Computed values

r2SCAN run on ScTiSe3 (scandium titanium selenide) (C2/m, No. 12) finished: mean net atomic charge of Sc from Bader analysis = 1.77 e, mean net atomic charge of Ti from Bader analysis = 1.63 e, mean net atomic charge of Se from Bader analysis = -1.14 e
r2SCAN run on CrNi5Pt2 intermetallic (Pbam, No. 55) finished: mean net atomic charge of Cr from Bader analysis = 1.01 e, mean net atomic charge of Ni from Bader analysis = 0.13 e, mean net atomic charge of Pt from Bader analysis = -0.84 e
r2SCAN+rVV10 run on SrCaPdZn intermetallic (R3m, No. 160) finished: mean net atomic charge of Sr from Bader analysis = 1.10 e, mean net atomic charge of Ca from Bader analysis = 0.88 e, mean net atomic charge of Pd from Bader analysis = -1.56 e, mean net atomic charge of Zn from Bader analysis = -0.42 e
r2SCAN+rVV10 run on K2Sc2PaS6 (potassium scandium protactinium sulfide) (C2/m, No. 12) finished: mean net atomic charge of K from Bader analysis = 0.82 e, mean net atomic charge of Sc from Bader analysis = 1.88 e, mean net atomic charge of Pa from Bader analysis = 2.24 e, mean net atomic charge of S from Bader analysis = -1.27 e